Simulation summary

thallium antimony telluride (No. 166) / DFT-HSE06 / unit-cell volume (hexagonal axes, 12 atoms): 408.0 Å³
BAlN2 (No. 156) / PET-OMAD-S (machine-learned potential) / cell volume: 32.88 Å³ / number of formula units Z: 1
InSbF4 (No. 14) / r²SCAN+rVV10 / unit cell volume (Z = 4): 419.8 Å³
ScZrPSe (No. 160) / DFT-r2SCAN / unit-cell volume (hexagonal axes, 12 atoms): 236.5 Å³ / volume per atom: 19.71 Å³
LaPdMnGe2 (lanthanum palladium manganese germanide) (No. 22) / DFT-PBEsol / volume of the conventional unit cell (20 atoms): 373.8 Å³ / volume per atom: 18.69 Å³
BaGe (Cmcm) / PET-OMat-S (machine-learned potential) / unit cell volume (Z = 4): 272.8 Å³
BaSrNi2Zn2Ge4 (C222) / DFT-PBEsol / unit-cell volume: 376.9 Å³ / number of formula units Z: 2
KCdInP2 (potassium cadmium indium phosphide) (No. 119) / DFT-r2SCAN / cell volume (10 atoms): 266.0 Å³
niobium dioxide (No. 42) / DFT (LDA) / unit cell volume (12 atoms): 143.4 Å³
Mo4TcSiB2 (No. 38) / DFT-r2SCAN / cell volume: 197.1 Å³ / number of atoms in the cell: 16
Li4NBr (No. 166) / DFT (LDA) / unit cell volume (hexagonal axes, Z = 3): 234.1 Å³
In2AsP (No. 8) / PET-OMat-S (machine-learned potential) / cell volume V: 448.4 Å³ / number of formula units Z: 4 / volume per atom: 28.03 Å³